NEVPT2 predicts that InSiAsO6 (P312) has an energy of Cr³⁺'s ⁴T2 band of 1.49 eV and an energy of Cr³⁺'s ⁴T1(F) band of 2.38 eV.